Calculated properties

triclinic C₁₀H₁₆CoO₁₀ (No. 2); r2SCAN+U+rVV10 shifted to the HSE06 gap; refractive index in the long-wavelength limit: 1.68; optical dielectric constant: 2.82; index of refraction n for 589 nm light: 1.71; Δn(λ → ∞): 0.278; birefringence at 589 nm: 0.304; Abbe number: 31
triclinic C₁₀H₁₂ClNO₃S (No. 2); r2SCAN+rVV10 shifted to the HSE06 gap; refractive index in the long-wavelength limit: 1.70; optical dielectric constant: 2.90; index of refraction n for 589 nm light: 1.74; Δn(λ → ∞): 0.252; birefringence at 589 nm: 0.279; Abbe number: 30
triclinic K₂TlAsF₆ (No. 1); r2SCAN shifted to the HSE06 gap; refractive index in the long-wavelength limit: 1.60; optical dielectric constant: 2.56; index of refraction n for 589 nm light: 1.62; Δn(λ → ∞): 0.063; birefringence at 589 nm: 0.068; Abbe number: 33
monoclinic C₁₁H₇N (No. 4); r2SCAN+rVV10 shifted to the HSE06 gap; refractive index in the long-wavelength limit: 1.93; optical dielectric constant: 3.72; index of refraction n for 589 nm light: 2.03; Δn(λ → ∞): 0.387; birefringence at 589 nm: 0.441; Abbe number: 11
Sb3SeBr4Cl3 (P3m1); r2SCAN+rVV10 shifted to the HSE06 gap; refractive index in the long-wavelength limit: 2.48; optical dielectric constant: 6.16; index of refraction n for 589 nm light: 2.72; Δn(λ → ∞): 0.119; birefringence at 589 nm: 0.160; photon energy at which the direct absorption coefficient reaches 1 μm⁻¹: 2.82 eV
triclinic ordered Rb₀.₅K₀.₅FeBr₄ (No. 2); r2SCAN+U+rVV10 shifted to the HSE06 gap; refractive index in the long-wavelength limit: 1.81; optical dielectric constant: 3.29; index of refraction n for 589 nm light: 1.92; Δn(λ → ∞): 0.032; birefringence at 589 nm: 0.041; Abbe number: 8.2
triclinic C₁₇H₉ClN₂O₂ (No. 2); r2SCAN+rVV10 shifted to the HSE06 gap; refractive index in the long-wavelength limit: 1.90; optical dielectric constant: 3.59; index of refraction n for 589 nm light: 1.98; Δn(λ → ∞): 0.346; birefringence at 589 nm: 0.405; Abbe number: 14
hexagonal Cs₂KBi (No. 194); r2SCAN+rVV10 shifted to the HSE06 gap; refractive index in the long-wavelength limit: 2.72; optical dielectric constant: 7.41; index of refraction n for 589 nm light: 1.58; Δn(λ → ∞): 0.087; birefringence at 589 nm: 1.548; photon energy at which the direct absorption coefficient reaches 1 μm⁻¹: 0.87 eV
monoclinic TaF₅ (No. 9); r2SCAN+rVV10 shifted to the HSE06 gap; refractive index in the long-wavelength limit: 1.58; optical dielectric constant: 2.50; index of refraction n for 589 nm light: 1.59; Δn(λ → ∞): 0.082; birefringence at 589 nm: 0.087; Abbe number: 64
orthorhombic La₂NiGaSe₅ (No. 36); r2SCAN shifted to the HSE06 gap; refractive index in the long-wavelength limit: 3.03; optical dielectric constant: 9.17; index of refraction n for 589 nm light: 3.20; Δn(λ → ∞): 0.110; birefringence at 589 nm: 0.192; photon energy at which the direct absorption coefficient reaches 1 μm⁻¹: 0.95 eV
monoclinic Ba₂B₂O₅ (No. 14); r2SCAN shifted to the HSE06 gap; refractive index in the long-wavelength limit: 1.68; optical dielectric constant: 2.83; index of refraction n for 589 nm light: 1.70; Δn(λ → ∞): 0.040; birefringence at 589 nm: 0.042; Abbe number: 57
tetragonal Ba₃HfNb₄O₁₅ (No. 100); r2SCAN shifted to the HSE06 gap; refractive index in the long-wavelength limit: 2.15; optical dielectric constant: 4.60; index of refraction n for 589 nm light: 2.21; Δn(λ → ∞): 0.013; birefringence at 589 nm: 0.020; Abbe number: 25
monoclinic K₃PrTm₂Se₆ (No. 12); r2SCAN+rVV10 shifted to the HSE06 gap; refractive index in the long-wavelength limit: 2.28; optical dielectric constant: 5.19; index of refraction n for 589 nm light: 2.42; Δn(λ → ∞): 0.129; birefringence at 589 nm: 0.177; Abbe number: 11
hexagonal Cs2NaFeF6 (R-3m); r2SCAN+U shifted to the HSE06 gap; refractive index in the long-wavelength limit: 1.52; optical dielectric constant: 2.31; index of refraction n for 589 nm light: 1.53; Δn(λ → ∞): 0.001; birefringence at 589 nm: 0.001; Abbe number: 63
VCl2F (C2/m); r2SCAN+U+rVV10 shifted to the HSE06 gap; refractive index in the long-wavelength limit: 1.91; optical dielectric constant: 3.64; index of refraction n for 589 nm light: 1.99; Δn(λ → ∞): 0.347; birefringence at 589 nm: 0.431; photon energy at which the direct absorption coefficient reaches 1 μm⁻¹: 2.71 eV
monoclinic ordered Rb₀.₅Li₀.₅FeCl₄ (No. 12); r2SCAN+U+rVV10 shifted to the HSE06 gap; refractive index in the long-wavelength limit: 1.75; optical dielectric constant: 3.07; index of refraction n for 589 nm light: 1.81; Δn(λ → ∞): 0.027; birefringence at 589 nm: 0.033; Abbe number: 15
orthorhombic SrSiO₃ (No. 19); r2SCAN shifted to the HSE06 gap; refractive index in the long-wavelength limit: 1.64; optical dielectric constant: 2.69; index of refraction n for 589 nm light: 1.65; Δn(λ → ∞): 0.014; birefringence at 589 nm: 0.014; Abbe number: 68; vs experimental value: SrSiO3 (monoclinic): refractive index 1.599 (at 589 nm, smaller of two listed indices)
monoclinic C₁₀H₁₃ClO₂ (No. 4); r2SCAN+rVV10 shifted to the HSE06 gap; refractive index in the long-wavelength limit: 1.72; optical dielectric constant: 2.96; index of refraction n for 589 nm light: 1.76; Δn(λ → ∞): 0.174; birefringence at 589 nm: 0.195; Abbe number: 26
trigonal Y₂O₂(CN₂) (No. 164); r2SCAN shifted to the HSE06 gap; refractive index in the long-wavelength limit: 1.94; optical dielectric constant: 3.77; index of refraction n for 589 nm light: 1.98; Δn(λ → ∞): 0.319; birefringence at 589 nm: 0.349; Abbe number: 37
tetragonal Rb₃GeCl₇ (No. 127); r2SCAN+rVV10 shifted to the HSE06 gap; refractive index in the long-wavelength limit: 1.71; optical dielectric constant: 2.93; index of refraction n for 589 nm light: 1.74; Δn(λ → ∞): 0.003; birefringence at 589 nm: 0.003; Abbe number: 31
tetragonal ordered Sr₀.₅Ca₀.₅Se (No. 123); r2SCAN+rVV10 shifted to the HSE06 gap; refractive index in the long-wavelength limit: 2.21; optical dielectric constant: 4.89; index of refraction n for 589 nm light: 2.32; Δn(λ → ∞): 0.001; birefringence at 589 nm: 0.002; Abbe number: 15
Na3Er3TeS8 (R-3m); r2SCAN shifted to the HSE06 gap; refractive index in the long-wavelength limit: 2.52; optical dielectric constant: 6.35; index of refraction n for 589 nm light: 2.81; Δn(λ → ∞): 0.262; birefringence at 589 nm: 0.428; photon energy at which the direct absorption coefficient reaches 1 μm⁻¹: 2.66 eV
KCu2Mg2V3O12 (C2/c); r2SCAN shifted to the HSE06 gap; refractive index in the long-wavelength limit: 1.96; optical dielectric constant: 3.83; index of refraction n for 589 nm light: 2.01; Δn(λ → ∞): 0.110; birefringence at 589 nm: 0.125; Abbe number: 27
C10H22Cl4Cu2N2 (P21/c); r2SCAN+rVV10 shifted to the HSE06 gap; refractive index in the long-wavelength limit: 1.68; optical dielectric constant: 2.84; index of refraction n for 589 nm light: 1.71; Δn(λ → ∞): 0.037; birefringence at 589 nm: 0.040; Abbe number: 47